First-principles data

| crystal | symmetry | functional | result |
|---|---|---|---|
| K2ZnSn2Se6 | P4/ncc | r2SCAN+rVV10 | average energy of the polar LO modes 22 meV; static dielectric constant ε0 in the Fröhlich polaron model 8.6 |
| TlAlO2 | R32 | r2SCAN | average energy of the polar LO modes 35 meV |